Computed values

1. CsCl-type CoGa(1 0 0) surface, top layer a half-occupied layer of Ga, then Co: r²SCAN surface relaxation Δz of the outer Ga atoms (relative to the slab center, outward positive) -0.16 Å
2. AlV4S8 (F-43m), (100) surface, ending in 4 S over 2 V: r²SCAN surface relaxation Δz of the outer S atoms (relative to the slab center, outward positive) 0.06 Å
3. CaMg₂Pt(1 0 0) surface (Pnma), top layer Ca, then Pt: r²SCAN surface relaxation Δz of the outer Ca atoms (relative to the slab center, outward positive) -0.13 Å
4. MoAl₁₂(1 1 0) surface (Im-3), top layer a half-occupied layer of Al, then 2 Al and 2 Al: r²SCAN surface relaxation Δz of the outer Al atoms (relative to the slab center, outward positive) -0.43 Å
5. Tl₂Pb(SeO₄)₂(11-20) surface (R-3m), top layer 2 O, then Tl₂PbSe₂O₄: r2SCAN+rVV10 surface relaxation Δz of the outer O atoms (relative to the slab center, outward positive) 0.06 Å
6. EuAuIn₄(0 0 1) surface (Cmcm), top layer a half-occupied layer of EuAuIn, then In: r²SCAN surface relaxation Δz of the outer Eu atoms (relative to the slab center, outward positive) -0.51 Å, surface relaxation Δz of the outer Au atoms (relative to the slab center, outward positive) -0.61 Å, surface relaxation Δz of the outer In atoms (relative to the slab center, outward positive) -0.12 Å
7. Ba₃Hf₂S₇(1 0 1) surface (I4/mmm), top layer a half-occupied layer of Ba, then S: r2SCAN+rVV10 surface relaxation Δz of the outer Ba atoms (relative to the slab center, outward positive) -0.47 Å
8. Sn₄Te₅(01-11) surface (P-3m1), top layer a half-occupied layer of Te, then Te and Sn: r2SCAN+rVV10 surface relaxation Δz of the outer Te atoms (relative to the slab center, outward positive) 0.03 Å
9. Y₂Ir₃Si₅(0 2 1) surface (Ibam), top layer Y₂Ir₃Si₅, then Y₂Ir₃Si₅: r²SCAN surface relaxation Δz of the outer Y atoms (relative to the slab center, outward positive) -0.11 Å
10. KYGeS₄(0 0 1) surface (P2₁), top layer K, then S: r2SCAN+rVV10 surface relaxation Δz of the outer K atoms (relative to the slab center, outward positive) -0.20 Å
11. SnIr₂S₅(0 0 1) surface (P2/m), top layer S, then Sn: r2SCAN+rVV10 surface relaxation Δz of the outer S atoms (relative to the slab center, outward positive) 0.00 Å
12. YCuIn(10-10) surface (P-62m), top layer a half-occupied layer of YCuIn, then In: r²SCAN surface relaxation Δz of the outer In atoms (relative to the slab center, outward positive) 0.09 Å, surface relaxation Δz of the outer Cu atoms (relative to the slab center, outward positive) -0.24 Å, surface relaxation Δz of the outer Y atoms (relative to the slab center, outward positive) -0.24 Å